| compound | symmetry | functional | result |
|---|---|---|---|
| Be2SeTe | Pna21, orthorhombic | r2SCAN+rVV10 | volume of the unit cell 314.1 Å³; number of formula units Z 4; volume per atom 19.63 Å³ |
| yttrium aluminum chromium oxide Y8Al7CrO24 | P-1, triclinic | r2SCAN0 | volume of the unit cell (40 atoms) 404.4 Å³; volume per atom 10.11 Å³ |